With r2SCAN, we obtain for CdP2 (P21/c, No. 14) a hole effective mass along the c axis of 0.17 mₑ, an effective mass of holes normal to the (100) plane of 1.5 mₑ and a hole effective mass along the b axis of 6.8 mₑ.